Calculated properties

Compound & Symmetry & Method & Result \\
\hline
Mg2RhAu & P4/mmm & DFT-LDA & unit cell volume 61.02 Å³; number of formula units Z 1; volume per atom 15.26 Å³ \\
RbCuF6 & R-3m & PET-MAD-S 1.6 (machine-learned potential) & unit-cell volume (hexagonal axes) 361.6 Å³; number of atoms in the cell 24 \\
Th2N2BrCl & P21/m & r2SCAN meta-GGA & unit cell volume 246.9 Å³; number of formula units Z 2 \\
Ni3Mo8N12 & P312 & r2SCAN meta-GGA & conventional cell volume (Z = 1) 230.5 Å³ \\
Ag2Al5 & C2/m & DFT-LDA & volume of the unit cell (Z = 2) 223.9 Å³; volume per atom 15.99 Å³ \\
YLuScAlO6 & R3 & r2SCAN meta-GGA & volume of the unit cell (hexagonal axes, Z = 3) 360.4 Å³; volume per atom 12.01 Å³ \\
Mg2PbZrO6 & Fm-3m & r2SCAN meta-GGA & volume of the conventional unit cell (40 atoms) 559.5 Å³ \\
manganese gallium nitride & Pm-3m & MACE-MPA-0 (machine-learned potential) & cell volume (Z = 1) 55.01 Å³ \\